Calculated properties

- MgZnTe2 (space group Pmc21): DFT-r2SCAN lattice parameter along the a axis 4.427 Å, lattice constant b 7.727 Å, lattice parameter c 7.294 Å, density ρ 4.591 g cm⁻³, average nearest-neighbor distance ⟨dNN⟩ 2.688 Å, smallest first-neighbour distance of magnesium 2.777 Å
- Cd2Mg2SeTe3 (space group R3m): DFT-r2SCAN lattice parameter along the a axis 4.517 Å, lattice parameter c 44.35 Å, density ρ 4.673 g cm⁻³, average nearest-neighbor distance ⟨dNN⟩ 2.749 Å
- CsLiSeO4 (space group F-43m): DFT-HSE06 lattice parameter along the a axis 8.164 Å, density ρ 3.453 g cm⁻³, average nearest-neighbor distance ⟨dNN⟩ 1.924 Å, shortest nearest-neighbor distance 1.630 Å
- Be2N3P (space group Cmc21), selenium incorporated on the nitrogen sublattice (next to 3 Be and 1 P), 1 in 18: DFT-HSE06 lattice parameter along the a axis 8.552 Å, lattice constant b 4.948 Å, lattice parameter c 4.653 Å, average nearest-neighbor distance at the 4-coordinate dopant site 2.099 Å, per-atom volume change ΔV/V0 5.892 %